Computed values

We ran DFT-r2SCAN on Nb6GaSb [Pm-3] and found that its R at λ = 450 nm is 56 %, its R at λ = 550 nm is 55 %, its R at λ = 633 nm is 57 % and its R at λ = 650 nm is 57 %. We ran DFT-r2SCAN on tetragonal Co4Y3B4C3 [I4/mmm] and found that its R at λ = 450 nm is 51 %, its R at λ = 550 nm is 51 %, its R at λ = 633 nm is 53 % and its R at λ = 650 nm is 52 %. When tetragonal AgGdTe2 [P-42_1m] is calculated with r²SCAN+rVV10, the theoretical density is 7.25 g/cc, the decomposition energy ΔEd (compound minus competing phases) is 1 meV atom⁻¹ and the cohesion energy is 4.18 eV per atom. In experiments on AgGdTe2 (tetragonal, AgGdTe2 type), the density is 7.02 g/cm³ (X-ray). We ran DFT-PBEsol on monoclinic ZrHgCu2S2Te2 [C2] (-2.25% strain along [001], no Poisson relaxation) and found that its mh* (harmonic average over directions) is 0.530 mₑ. When tetragonal AlGaP2 [P-4m2] is calculated with DFT-PBEsol, the average volume per atom is 20.3 Å^3/atom. We ran DFT-r2SCAN on β-MoGe2 [I4/mmm] and found that its plasma energy ħω_p along a is 2.0 eV and its ħω_p,c is 2.5 eV. We ran r²SCAN+rVV10 on R-3m YOF(0001) on R-3m Bi2Te2Se(0001) and found that its interfacial work of separation is 0.23 J/m², its shortest interatomic distance across the interface is 3.15 Å and its interface dipole barrier is -0.11 eV. When orthorhombic Bi2CaBa3O9 [Immm] is calculated with DFT-r2SCAN, the dE_g/dP is 46.7 meV/GPa, the calculated dE_g/d ln V is -5.13 eV, the calculated direct-gap volume deformation potential aV is -5.13 eV and the K is 110 GPa. We ran optB88-vdW on hexagonal NiLaSb [P6_3/mmc] (remark: without LO-TO splitting) and found that its highest phonon wavenumber at q = 0 (without LO–TO splitting) is 220 1/cm. We ran DFT-r2SCAN on rhombohedral Pt2Pd2Ni [R-3m] and found that its DOS(EF) (with SOC) is 0.93 per eV per atom. When monoclinic Ag2RhLa8 [C2/m] is calculated with DFT-r2SCAN, the absorptive part of the interband relative permittivity at 3 eV is 9.6 and the absorptive part of the interband relative permittivity at 5 eV is 4.5. When tetragonal HgK2SiSe4 [I-42m] (+2.4% strain along [001], no Poisson relaxation) is calculated with vdW-DF2, the strain energy is 3.122 meV atom⁻¹ and the uniaxial stress (tension positive) is 1.386 GPa. When monoclinic Ag3La6N [P2_1/c] is calculated with DFT-r2SCAN, the electronic DOS at the Fermi energy is 0.86 per eV per atom. When BaSiO3 [P212121] is calculated with r²SCAN0, the calculated band gap Eg is 7.52 eV. When Ta2Sb2S7 [Imm2] (at 300 K) is calculated with r²SCAN+rVV10, the median mean free path Λ of thermal energy carriers is 52 nm, the v_median of heat-carrying phonons is 2.1 km s⁻¹ and the τ_median of heat-conducting phonons is 23 ps. We ran r²SCAN+rVV10 on triclinic CH5N5O6PbS [P-1] and found that its 2p orbital population per O atom (occupied states) is 4.5 and its oxygen 2p band centre (filled states only, valence band top at zero) is -3.96 eV.